## tetragonal H4K2Ni in #139, sheared by +0.75% between the [001] and [100] axes
HSE06+BSE results
energy of the lowest bright exciton: 1.716 eV

## cubic MgS2 in #205, (001) biaxial strain, ε = +1%
G0W0+BSE results
remark: doubtful: the step to a band edge, which was taken from another method's bands, may not hold here
energy of the lowest bright exciton: 3.834 eV
refractive index at 589 nm with excitons: 2.331

## monoclinic GeNi2O6 in #12
G0W0+BSE results
energy of the lowest bright exciton: 3.076 eV
refractive index at 589 nm with excitons: 2.835

## trigonal AgCs2H6Rh in #164
G0W0+BSE results
energy of the lowest bright exciton: 3.868 eV
refractive index at 589 nm with excitons: 1.965

## rhombohedral CdF6Ni in #148, +2% strain along the [0001] axis, no transverse cell relaxation
HSE06+BSE results
energy of the lowest bright exciton: 2.949 eV